Calculated properties

Compound; Symmetry; Case; Functional; Calculated band gap [eV]
La3Ga2; I4/mmm; -3% biaxial strain in the (001) plane; GGA-PBEsol; 0.0
Ca5VO6; C2/m; -; HSE; 3.2